DFT results

With r2SCAN+rVV10, we obtain for FePS4 [P-42m] a cell volume of 131.0 Å³ and a number of formula units Z of 1.

With hybrid DFT (HSE06), we obtain for Sr4CaZn [P4/mmm, tetragonal] a conventional cell volume (6 atoms) of 273.6 Å³.

Calculations on InZr2SiN5 [Cm] with DFT (r2SCAN) yield a volume of the conventional unit cell (54 atoms) of 666.9 Å³ and a volume per atom of 12.35 Å³.

Calculations on AlN [F-43m] with LAK yield a volume of the unit cell of 84.05 Å³, a number of atoms in the cell of 8 and a volume per atom of 10.51 Å³.

With DFT (PBEsol), we obtain for Sc4SiGeS2 [I-4m2, tetragonal] a volume of the unit cell of 296.4 Å³, a number of atoms in the cell of 16 and a volume per atom of 18.52 Å³.

Calculations on β-CuCNS [R3m] with PET-OMat-S (machine-learned potential) yield a cell volume V (hexagonal axes, Z = 3) of 210.3 Å³ and a volume per atom of 17.52 Å³.

Calculations on SrEu4O5 [I4/m, tetragonal] with DFT (r2SCAN) yield a unit cell volume of 326.4 Å³ and a number of formula units Z of 2.

Calculations on ZrSiTe [I4/mmm, tetragonal] with DFT (r2SCAN) yield a cell volume of 284.8 Å³ and a number of formula units Z of 4.

With DFT (PBEsol), we obtain for MgHg2Se3 [Cc] a volume of the conventional unit cell (Z = 4) of 672.1 Å³.

Calculations on Ba2NiMoO6 [P-3m1, trigonal] with r2SCAN+U yield a volume of the conventional unit cell (Z = 1) of 144.1 Å³ and a volume per atom of 14.41 Å³.

Calculations on Cu2AlSi [Fm-3m, cubic] with SevenNet-l3i5 (machine-learned potential) yield a conventional cell volume of 208.4 Å³ and a number of atoms in the cell of 16.

Calculations on AlVO(BO3) [Pnma, orthorhombic] with r2SCAN+U yield a unit cell volume of 254.8 Å³, a number of atoms in the cell of 28 and a volume per atom of 9.100 Å³.

With MACE-MPA-0 (machine-learned potential), we obtain for Al3Ge [P63/mmc] a conventional cell volume of 136.1 Å³ and a number of atoms in the cell of 8.

With PET-OMat-S (machine-learned potential), we obtain for HfZrSi2O8 [P422] a volume of the unit cell of 118.4 Å³, a number of atoms in the cell of 12 and a volume per atom of 9.868 Å³.

Calculations on Mo3S5Se [Cm, monoclinic] with PBE+D3(BJ) yield a volume of the unit cell of 316.7 Å³ and a number of atoms in the cell of 18.

Calculations on MnPt5 [Cmmm, orthorhombic] with DFT (r2SCAN) yield a unit cell volume of 181.2 Å³, a number of formula units Z of 2 and a volume per atom of 15.10 Å³.